Simulation summary

Formula, Symmetry, Functional, Result
SrAu2O4 (strontium gold oxide), I41/a, Boltzmann equation in r²SCAN, "off-diagonal share of the lattice thermal conductivity at 300 K from r2SCAN Boltzmann transport 1.43 %; lattice thermal conductivity anisotropy κ_max/κ_min at 300 K (r2SCAN) 1.23; lattice thermal conductivity along the least conductive direction at 300 K (r2SCAN) 13.64 W/m-K; mean relative phonon linewidth at 300 K (r2SCAN) 0.9 %; isotropic average of the lattice thermal conductivity tensor at 300 K (Boltzmann transport, r2SCAN meta-GGA) 14.69 W/m-K"
CdZnSbAs, P21/c, Boltzmann equation in r²SCAN, off-diagonal share of the lattice thermal conductivity at 300 K from r2SCAN Boltzmann transport 11.08 %; r2SCAN Boltzmann-equation mean phonon linewidth relative to frequency at 300 K 4.50 %
LiGe2N3, Cmc21, Boltzmann equation in r²SCAN, "off-diagonal share of the lattice thermal conductivity at 300 K from r2SCAN Boltzmann transport 0.35 %; max/min LTC anisotropy at 300 K (DFT-r2SCAN + BTE) 1.47; lattice thermal conductivity along the least conductive direction at 300 K (r2SCAN) 42.1 W/m-K; r2SCAN Boltzmann-equation mean phonon linewidth relative to frequency at 300 K 0.44 %; isotropic average of the lattice thermal conductivity tensor at 300 K (Boltzmann transport, r2SCAN meta-GGA) 52.50 W/m-K"
PbPtSe3 (lead platinum selenide), R-3, Boltzmann equation in r²SCAN+rVV10, "off-diagonal share of the lattice thermal conductivity at 300 K from r2SCAN Boltzmann transport 3.47 %; max/min LTC anisotropy at 300 K (DFT-r2SCAN + BTE) 2.25; smallest eigenvalue of the κL tensor at 300 K (r2SCAN-BTE) 1.21 W/m-K; r2SCAN Boltzmann-equation mean phonon linewidth relative to frequency at 300 K 1.24 %; isotropic average of the lattice thermal conductivity tensor at 300 K (Boltzmann transport, r2SCAN meta-GGA) 2.21 W/m-K"
CuGa2AsTe2, I-4m2, Boltzmann equation in r²SCAN+rVV10, "off-diagonal share of the lattice thermal conductivity at 300 K from r2SCAN Boltzmann transport 0.39 %; max/min LTC anisotropy at 300 K (DFT-r2SCAN + BTE) 1.62; smallest eigenvalue of the κL tensor at 300 K (r2SCAN-BTE) 9.88 W/m-K; r2SCAN Boltzmann-equation mean phonon linewidth relative to frequency at 300 K 0.74 %; isotropic average of the lattice thermal conductivity tensor at 300 K (Boltzmann transport, r2SCAN meta-GGA) 13.97 W/m-K"
ordered InSb0.25As0.75, P-43m, Boltzmann equation in r²SCAN+rVV10, off-diagonal share of the lattice thermal conductivity at 300 K from r2SCAN Boltzmann transport 1.04 %; r2SCAN Boltzmann-equation mean phonon linewidth relative to frequency at 300 K 1.00 %
Ga2AlN3 (gallium aluminum nitride), Imm2, Boltzmann equation in r²SCAN, off-diagonal share of the lattice thermal conductivity at 300 K from r2SCAN Boltzmann transport 0.00 %; max/min LTC anisotropy at 300 K (DFT-r2SCAN + BTE) 1.31; smallest eigenvalue of the κL tensor at 300 K (r2SCAN-BTE) 113.78 W/m-K; mean relative phonon linewidth at 300 K (r2SCAN) 0.3 %; orientationally averaged κ_lat at 300 K from r2SCAN 126.73 W/m-K
MgZnPtO4 (magnesium zinc platinum oxide), Imma, Boltzmann equation in r²SCAN, "off-diagonal share of the lattice thermal conductivity at 300 K from r2SCAN Boltzmann transport 0.79 %; max/min LTC anisotropy at 300 K (DFT-r2SCAN + BTE) 1.84; smallest eigenvalue of the κL tensor at 300 K (r2SCAN-BTE) 26.79 W/m-K; r2SCAN Boltzmann-equation mean phonon linewidth relative to frequency at 300 K 0.82 %; isotropic average of the lattice thermal conductivity tensor at 300 K (Boltzmann transport, r2SCAN meta-GGA) 34.94 W/m-K; r2SCAN orientationally averaged lattice thermal conductivity κ_lat for 20 nm grains at 300 K 6.31 W/m-K"